RuCoF6 (R-3); r2SCAN+U; bulk modulus B: 36 GPa
Pt2PdCa2 (Immm); r²SCAN; bulk modulus B: 98 GPa
Mg6Te5S (P31m); PET-OMat-S (machine-learned potential); bulk modulus B: 36 GPa
Sc4Te5 (I4/m); r²SCAN; bulk modulus B: 52 GPa
clinopyroxene FeCaSi2O6; rev-vdW-DF2; bulk modulus B: 121 GPa [expt.: bulk modulus = 120 GPa (hedenbergite, single crystal, 298 K, adiabatic)]
CuAsS2 (Pnma); GGA-PBEsol; bulk modulus B: 53 GPa
Cu2(CH4N2S)(CN)2 (P21); r²SCAN; bulk modulus B: 22 GPa
NaCsPH (P3m1); GGA-PBEsol; bulk modulus B: 16 GPa
In3Cu8Ag (R3m); PET-OMat-S (machine-learned potential); bulk modulus B: 104 GPa
Ni3P2 (C2/m); r²SCAN; bulk modulus B: 180 GPa
Th3Ru2Al4 (P-62m); r²SCAN; bulk modulus B: 107 GPa
YBiHf2O8 (P1); r²SCAN; bulk modulus B: 172 GPa
AgYSrSSe2 (Cmcm); PET-MAD-S 1.6+D3(BJ) (machine-learned potential); bulk modulus B: 54 GPa
Ta2Ru2SbAs (Pm); r²SCAN; bulk modulus B: 198 GPa
Mn13Tb10C18 (I-43m); r²SCAN; bulk modulus B: 144 GPa
LiBa3Nb2O11B2F (Imm2); r²SCAN; bulk modulus B: 98 GPa
CaNiGeH (P4/nmm); r²SCAN; bulk modulus B: 58 GPa
V12IrSi3 (Pmmm); r²SCAN; bulk modulus B: 218 GPa
C13H21NO2 (P-1); r2SCAN+rVV10; bulk modulus B: 12 GPa
Pd5Pt5Al2 (C2/m); r²SCAN; bulk modulus B: 213 GPa
NiHfON (P21/m); r²SCAN; bulk modulus B: 183 GPa
Al4PdSc (Cmcm); r²SCAN; bulk modulus B: 104 GPa
Cu2ZnSiS3Te (Cm); PET-OMat-S (machine-learned potential); bulk modulus B: 68 GPa
ordered YAuGe0.5Si0.5 (P3m1); r²SCAN; bulk modulus B: 98 GPa